Task: estimate the DFT-r2SCAN result for a (131)-oriented surface of La<sub>6</sub>N<sub>5</sub> (lanthanum nitride) in C2/m.
Answer: vacuum work function 2.23 eV

Q: What does r²SCAN+rVV10 give for RbNaZn<sub>2</sub>Sb<sub>2</sub> (rubidium sodium zinc antimonide) in P-3m1?
A: The V<sub>zz</sub>(Sb) is -11.5 ×10²¹ V/m², the antimony electric field gradient (EFG) asymmetry parameter is 0.00, the modulus of the antimony nuclear quadrupole coupling e²Qq/h is 151 MHz and the highest NQR transition frequency for Sb is 45.4 MHz.